First-principles data

Compound  Symmetry  Theory  Unit cell volume (Z = 2) [Å³]
LaYCo2O6  Pmc2_1, no. 26  r2SCAN+U  214.0